DFT results

r²SCAN+U predicts that tetragonal MgMn<sub>5</sub>O<sub>8</sub> (magnesium manganese oxide) (I-4m2) has a Mg-site V<sub>zz</sub> of -0.56 ×10²¹ V/m², a quadrupole asymmetry parameter for magnesium of 0.23, a Mg quadrupolar coupling constant C<sub>Q</sub> (absolute value) of 2.68 MHz and a highest-frequency Mg NQR line of 0.796 MHz.
DFT (r2SCAN) predicts that monoclinic La<sub>3</sub>Al<sub>4</sub>Si<sub>2</sub> (lanthanum aluminum silicide) (C2/m) has a minimum Al–Si interatomic distance of 2.46 Å, a minimum La–Al interatomic distance of 3.29 Å and a minimum La–Si interatomic distance of 3.31 Å.